DFT results

[PBEsol] Mo2Ir3Co3 [Pm]: cell volume (8 atoms) = 102.4 Å³, volume per atom = 12.80 Å³